LiPaZrS4 (space group Imma) by DFT-r2SCAN => site-projected magnetic moment of Pa 0.90 μB, site-projected magnetic moment of Zr 0.35 μB
Mn4CuZnC2 (space group P-6m2) by DFT-r2SCAN => site-projected magnetic moment of Cu 0.12 μB, site-projected magnetic moment of Zn -0.10 μB, site-projected magnetic moment of C -0.28 μB
Ce(SO₄)(OH) (space group No. 14) by r²SCAN+U => site-projected magnetic moment of Ce 0.95 μB
Fr₂AgPuBr₆ (space group No. 225) by r²SCAN+U => site-projected magnetic moment of Pu 4.80 μB